DFT results

Lu₂Pt (space group #62) by DFT-r2SCAN → mean Lu Bader volume 16.7 Å³, mean Pt Bader volume 35.9 Å³
γ-Ni₃₁Si₁₂ by DFT-r2SCAN → C33 333 GPa, C44 65.8 GPa, C66 78.8 GPa
HfTa/amorphous hafnium silicate by r2SCAN with HSE06 band edges (remark: a learned potential made the glass; doubtful) → Schottky barrier Φ_p 4.894 eV
MnAsO4 (space group Pnc2) by r2SCAN+U → formation energy from the elements -1.60 eV atom⁻¹
ZrTiVS₆ (space group #8) by HSE06+D3(BJ) → magnetic moment 0.11 μB/atom
Ca5LaIn6 (space group Cmmm) by DFT-r2SCAN → CIELAB lightness L* 81, CIELAB a* 1, yellowness (b*) -2, chroma C* 2
TaNiAl (space group Imma) by DFT-r2SCAN → imaginary part of the interband dielectric function at 3 eV 14, imaginary part of the interband dielectric function at 5 eV 8.2
Sr₃IrO₆ (space group #225) by MACE-MPA-0 (machine-learned potential) → lowest optical phonon frequency at Γ (imaginary shown as negative) -187.8 cm^-1